Calculated properties

formula	symmetry	system	functional	result
CsScMnI6	P312	-1.5% biaxial strain in the (0001) plane	B1WC	net spin moment 0.6 μ_B/atom
Sn₂Cs₃Cl₇	I4/mmm	-	r2SCAN+rVV10	energy above the convex hull 26 meV per atom; cohesive energy of the solid 3.34 eV atom⁻¹; density 3.45 g/cm3; E_form (SOC) -1.795 eV atom⁻¹
MgNiGe3As4	P63/mmc	-	r2SCAN+rVV10	volume 20 Å3/atom
cubic AlP (110)/tetragonal BaTiO₃ (110) stack, fit 4	-	-	r2SCAN+rVV10 with HSE06 band edges	valence band offset Ev(film) − Ev(substrate) 1.03 eV; conduction band offset Ec(film) − Ec(substrate) 0.00765 eV
La4CoTe2	I4/mmm	(100) surface, 7.3 Å film	PBEsol	work function 2.7 eV
MnV₃	Cmcm	-	r2SCAN	resistivity–mean free path product along the worst axis 7.48 ×10⁻¹⁶ Ω m²
Au (110)/1L HfSe₂ contact	-	-	r2SCAN+rVV10	Wad (unrelaxed) 0.720 J m-2; out-of-plane spacing between the 2D layer and the electrode 2.507 angstrom; work function Φ of the contact 5.019 eV; vacuum-level shift ΔE_vac upon sheet adsorption -0.129 eV
AlAu₆Sr	R-3m	-	r2SCAN	shear elastic modulus 13.2 GPa; Young's modulus (Y) 37.7 GPa; Poisson's coefficient ν 0.43; density 12.3 g/cm3; incompressibility K 91.0 GPa; universal elastic anisotropy index 14
C17H40N8O10	C2	-	r2SCAN+rVV10	volume 8 Å3/atom
F-43m SiC(110) on I-42d ZnGeP2(110)	-	-	r2SCAN+rVV10 with HSE06 band edges	valence band offset Ev(film) − Ev(substrate) -1.04 eV; conduction band offset Ec(film) − Ec(substrate) -0.679 eV
FeGeMoO6	P42nm	-	HSE06	calculated minimum direct band gap 2.22 eV
V₀.₅Nb₁.₅B₃	Cmcm	disordered solid solution	r2SCAN	mixing enthalpy 34.8 meV per atom; ΔH_mix/[x(1 − x)] 0.465 eV per shared site; density 6.77 g/cm3; relative volume of mixing ΔV_mix/V_Vegard 0.9 %